r2SCAN gives NbMgLaSrO6 (space group #82) a max. electronic part of the linear EO coefficient r of 0.78 pm/V.